Simulation summary

Crystal, Symmetry, Method, Result
orthorhombic strontium cerium oxide, -, r2SCAN meta-GGA, V_zz(Sr) -5.81 ×10²¹ V/m²; asymmetry parameter η of the Sr EFG tensor 0.40; absolute value of eQV_zz/h at the strontium nucleus 42.9 MHz; highest zero-field quadrupole resonance frequency of the Sr nuclei 7.05 MHz; V_zz(Ce) 5.45 ×10²¹ V/m²; asymmetry parameter η of the Ce EFG tensor 0.20
Ba3Si2P4, C2/c, r2SCAN+rVV10, V_zz(Si) -2.21 ×10²¹ V/m²; asymmetry parameter η of the Si EFG tensor 0.92
Ag2Ca4O, No. 139, r2SCAN meta-GGA, V_zz(Ag) 4.04 ×10²¹ V/m²; asymmetry parameter η of the Ag EFG tensor 0.00; V_zz(O) 3.46 ×10²¹ V/m²; asymmetry parameter η of the O EFG tensor 0.00; absolute value of eQV_zz/h at the oxygen nucleus 2.14 MHz; highest zero-field quadrupole resonance frequency of the O nuclei 0.642 MHz
As2CaCoRu, No. 119, r2SCAN meta-GGA, V_zz(As) -2.75 ×10²¹ V/m²; asymmetry parameter η of the As EFG tensor 0.42; absolute value of eQV_zz/h at the arsenic nucleus 20.7 MHz; highest zero-field quadrupole resonance frequency of the As nuclei 10.6 MHz
KTlSiSe3, C2/m, r2SCAN+rVV10, V_zz(Si) -2.23 ×10²¹ V/m²; asymmetry parameter η of the Si EFG tensor 0.89
argentic fluoride, No. 140, r2SCAN meta-GGA, V_zz(F) 18.0 ×10²¹ V/m²; asymmetry parameter η of the F EFG tensor 0.25
HoRbS2, No. 166, r2SCAN+rVV10, V_zz(Rb) -7.23 ×10²¹ V/m²; asymmetry parameter η of the Rb EFG tensor 0.00; absolute value of eQV_zz/h at the rubidium nucleus 23.3 MHz; highest zero-field quadrupole resonance frequency of the Rb nuclei 11.7 MHz
Al2GaZn, No. 194, r2SCAN meta-GGA, V_zz(Zn) -2.61 ×10²¹ V/m²; asymmetry parameter η of the Zn EFG tensor 0.00; absolute value of eQV_zz/h at the zinc nucleus 7.71 MHz; highest zero-field quadrupole resonance frequency of the Zn nuclei 2.31 MHz; V_zz(Ga) -3.62 ×10²¹ V/m²; asymmetry parameter η of the Ga EFG tensor 0.00